Calculated properties

Q: What does DFT (r2SCAN) give for Y5Ge3 (space group P63/mcm)?
A: The imaginary part of the dielectric constant due to interband transitions at 0.5 eV is 18, the imaginary part of the dielectric constant due to interband transitions at 0.75 eV is 19, the imaginary part of the dielectric constant due to interband transitions at 1 eV is 13, the imaginary part of the dielectric constant due to interband transitions at 1.25 eV is 14, the imaginary part of the dielectric constant due to interband transitions at 1.5 eV is 20 and the imaginary part of the dielectric constant due to interband transitions at 2 eV is 17.

Task: estimate the DFT (r2SCAN) result for BaCaPd4In2 (space group P-6m2).
Answer: imaginary part of the dielectric constant due to interband transitions at 3 eV 6.8 and imaginary part of the dielectric constant due to interband transitions at 5 eV 4.1